Ba₈As₃P₂ (No. 10) | r2SCAN+rVV10 | electrons outside the atoms per formula unit 0.39